DFT (r2SCAN) run on Ho2Fe3Si5 [P4/mnc, tetragonal] finished: volume of the conventional unit cell (Z = 4) = 576.8 Å³
PBE+U run on KMnTiF7 [Cmcm, orthorhombic] finished: volume of the conventional unit cell = 569.2 Å³, number of atoms in the cell = 40, volume per atom = 14.23 Å³
DFT (PBE) run on ordered Rb0.5Li0.5Cl [Cmcm, orthorhombic] finished: volume of the conventional unit cell = 445.6 Å³, number of atoms in the cell = 16
hybrid DFT (HSE06) run on CaBi2 [Cmcm, orthorhombic] finished: volume of the conventional unit cell = 371.0 Å³, number of formula units Z = 4
DFT (r2SCAN) run on Li3PdAl [R-3m, rhombohedral] finished: volume of the conventional unit cell (hexagonal axes) = 443.1 Å³, number of formula units Z = 6
rev-vdW-DF2 run on VS2 [R3m, rhombohedral] finished: volume of the conventional unit cell (hexagonal axes) = 297.7 Å³, number of atoms in the cell = 18
PBEsol+D3 run on alpha-quartz GeO2 [P3121] finished: volume of the conventional unit cell = 116.5 Å³, number of atoms in the cell = 9
DFT (PBEsol) run on NbMo [Cmmm] finished: volume of the conventional unit cell = 65.53 Å³, number of formula units Z = 2